First-principles data

ZnSbO2Cl (space group P21/m), (010) surface, atoms: as cut
functional: band alignment in G0W0 (on r²SCAN's bands)
surface quasiparticle ionisation energy (IE) from G_0W_0: 6.85 eV
depth of the G0W0 quasiparticle conduction band edge below the vacuum level: 2.23 eV